Computed values

Ba6OSe3S2 (space group C2/m, #12) by hybrid DFT (HSE06) => electronic permittivity 4.50, refractive index 2.12, birefringence 0.005, reflectance below the gap 0.129, electronic polarisability 49.7 Å³ per formula unit